MS2 gives monoclinic boron sulfide a volume of the unit cell (Z = 8) of 886.8 Å³.

rev-vdW-DF2 predicts that KO4Cl (F-43m) has a unit cell volume (Z = 4) of 420.3 Å³.

r2SCAN gives Rb$_{3}$Pt$_{4}$Tl$_{3}$ (Cmmm, no. 65) a unit cell volume (20 atoms) of 593.2 Å³.

SevenNet-l3i5 (machine-learned potential) predicts that Mg$_{4}$SnSe$_{5}$ (R-3m, no. 166) has a unit cell volume (hexagonal axes) of 670.3 Å³ and a number of formula units Z of 3.

r2SCAN gives CoGa2S4 (I-4) a unit cell volume (Z = 2) of 289.5 Å³.

r2SCAN+D3(BJ) gives GaB$_{3}$N$_{4}$ (C2/m, no. 12) a cell volume of 318.6 Å³ and a number of atoms in the cell of 32.

r2SCAN predicts that Sr$_{2}$Cu$_{2}$TeSF$_{2}$ (P4mm, no. 99) has a unit cell volume of 150.0 Å³ and a number of formula units Z of 1.

r2SCAN predicts that SnPb$_{5}$SeTe$_{5}$ (Pm, no. 6) has a cell volume V of 405.2 Å³ and a number of atoms in the cell of 12.

PET-MAD-S 1.6 (machine-learned potential) gives Ga$_{4}$Al$_{2}$P$_{5}$As (Pmm2, no. 25) a volume of the unit cell (12 atoms) of 248.8 Å³ and a volume per atom of 20.73 Å³.

rev-vdW-DF2 gives TaW (Cmmm, no. 65) a unit cell volume of 67.01 Å³ and a number of formula units Z of 2.

r2SCAN+SOC predicts that antifluorite lithium selenide (Fm-3m, no. 225) has a cell volume V (Z = 4) of 214.4 Å³ and a volume per atom of 17.87 Å³.

PBEsol gives Na$_{4}$GaI$_{5}$ (C2/m, no. 12) a conventional cell volume of 661.7 Å³, a number of atoms in the cell of 20 and a volume per atom of 33.09 Å³.

PBEsol predicts that MnCoPt$_{4}$Al$_{2}$ (R-3m, no. 166) has a conventional cell volume (hexagonal axes, 24 atoms) of 334.8 Å³.

PBEsol gives YSc$_{2}$AlN$_{4}$ (Pmmm, no. 47) a unit-cell volume (Z = 1) of 90.68 Å³.

LDA predicts that Ta$_{2}$W$_{3}$ (R-3m, no. 166) has a volume of the unit cell (hexagonal axes) of 241.1 Å³ and a number of formula units Z of 3.

PBE+D3(BJ) gives WTe2 (Pmn21) a unit cell volume (Z = 4) of 297.6 Å³.

rMS-RPBEl predicts that SrLaSi$_{4}$ (I-4m2, no. 119) has a cell volume V of 269.8 Å³ and a number of formula units Z of 2.

HSE06 gives BaV$_{3}$O$_{8}$ (P2$_{1}$/m, no. 11) a cell volume of 326.6 Å³ and a number of atoms in the cell of 24.

SevenNet-l3i5 (machine-learned potential) gives ilmenite-type manganese metagermanate (R-3, no. 148) a unit cell volume (hexagonal axes, Z = 6) of 327.4 Å³.

PET-OMat-S (machine-learned potential) gives Cu$_{2}$SnS$_{2}$Se (Cmc2$_{1}$, no. 36) a unit cell volume (Z = 4) of 517.4 Å³ and a volume per atom of 21.56 Å³.

r2SCAN predicts that Ge$_{5}$Si$_{11}$ (P1, no. 1) has a cell volume V of 668.5 Å³, a number of formula units Z of 2 and a volume per atom of 20.89 Å³.

SevenNet-l3i5 (machine-learned potential) gives TaCo$_{2}$Al (P4/mmm, no. 123) (remark: doubtful: it relaxed to a cell whose proportions differ from the given one's by over 8%) a volume of the unit cell of 51.86 Å³, a number of formula units Z of 1 and a volume per atom of 12.96 Å³.

PET-OMat-S+D3(BJ) (machine-learned potential) gives Y$_{2}$Cl$_{2}$IBr$_{3}$ (P1, no. 1) a unit cell volume (8 atoms) of 280.4 Å³.

vdW-DF gives ThCr2Si2-type BaPd2As2 (I4/mmm) a volume of the unit cell of 234.3 Å³ and a number of atoms in the cell of 10.

SOGGA gives MgCdTe2 (Amm2) a volume of the unit cell of 530.6 Å³ and a number of formula units Z of 4.

PBE gives In2O3 (P-3m1) a unit-cell volume (5 atoms) of 65.57 Å³.

r2SCAN gives Ni$_{2}$SbTe (P-6m2, no. 187) a volume of the unit cell (Z = 1) of 70.84 Å³.

r2SCAN+rVV10 gives SnGe$_{4}$Te$_{5}$ (Cm, no. 8) a cell volume (20 atoms) of 568.8 Å³ and a volume per atom of 28.44 Å³.

r2SCAN gives V$_{3}$Be$_{2}$ (P4/mbm, no. 127) a volume of the unit cell of 114.3 Å³ and a number of atoms in the cell of 10.

PBEsol gives Hf$_{3}$PtSi$_{4}$ (Pm, no. 6) a volume of the unit cell (Z = 1) of 131.3 Å³ and a volume per atom of 16.41 Å³.

LDA predicts that BaCaPdO4 (P2/m) has a cell volume V (7 atoms) of 110.7 Å³.

r2SCAN predicts that Nb2Co2In (P4/mbm) has a unit cell volume of 151.6 Å³ and a number of formula units Z of 2.